Computed values

1. dilithium tetraborate (I41cd): DFT-HSE06 calculated band gap 7.50 eV [experiment: optical gap 7.3 eV (absorption edge)]
2. Co3FeSe8 (P2/m): r2SCAN+rVV10 density 7.06 g/cm³, energy above competing phases 7 meV/atom, cohesive energy 3.81 eV/atom, states at Fermi level 0.22 per eV per atom
3. InSeF (R3m): DFT-HSE06 calculated band gap 0.97 eV
4. antifluorite lithia: DFT-r2SCAN (remark: doubtful) hole mass (harmonic mean over directions) 1.398 m_e
5. PbFCl-type lanthanum fluoride sulfide: DFT-PBE shear modulus 42 GPa, Young's modulus 109 GPa
6. PbTi(BO3)2 (R-3): DFT-r2SCAN density 5.42 g/cm³, energy above competing phases 12 meV/atom, cohesive energy 6.27 eV/atom
7. Ag (Fm-3m), +1.5% biaxial strain in the (001) plane, other dimensions held: PBEsol+SOC mean Fermi velocity 13.98 10⁵ m/s, energy relative to the unstrained cell 4.916 meV/atom, mean in-plane stress, positive in tension 3.209 GPa
8. Rb2PdF6 (Fm-3m): DFT-HSE06 calculated least direct gap 4.61 eV